orthorhombic BaCrF$_5$ in P2$_1$2$_1$2$_1$ by r2SCAN+U → conventional cell volume (28 atoms) 390.9 Å³
rhombohedral CrMnO$_3$ in R3 by PET-OMat-S (machine-learned potential) → conventional cell volume (hexagonal axes) 315.9 Å³, number of formula units Z 6
cubic LiMgPtPb in F$\bar{4}$3m by HSE → conventional cell volume 284.8 Å³, number of atoms in the cell 16
tetragonal CaZnCu in P4/nmm by r²SCAN → conventional cell volume 122.1 Å³, number of formula units Z 2, volume per atom 20.36 Å³
BiHgBr5 in C2/c by r2SCAN+rVV10 → conventional cell volume (Z = 4) 963.5 Å³
triclinic Ag$_4$In$_4$Se$_5$S$_3$ in P1 by GGA-PBEsol → conventional cell volume 415.0 Å³, number of formula units Z 1
rhombohedral MgZnSn$_2$O$_6$ in R3 by PBE+D3(BJ) → conventional cell volume (hexagonal axes) 352.8 Å³, number of formula units Z 3
tetragonal C$_5$H$_{12}$Te$_4$ in I$\bar{4}$ by rVV10 → conventional cell volume 601.0 Å³, number of formula units Z 2
rhombohedral CoPdPt$_2$ in R$\bar{3}$m by r²SCAN → conventional cell volume (hexagonal axes) 171.5 Å³, number of formula units Z 3
triclinic C$_{12}$H$_{12}$Br$_2$Cl$_2$CuN$_2$ in P$\bar{1}$ by r2SCAN+rVV10 → conventional cell volume 365.8 Å³, number of atoms in the cell 31
monoclinic SrEu(OH)$_2$I$_2$ in Cm by r²SCAN → conventional cell volume 376.8 Å³, number of formula units Z 2, volume per atom 23.55 Å³
monoclinic NbCrP$_3$ in Cm by r2SCAN+rVV10 → conventional cell volume (20 atoms) 297.8 Å³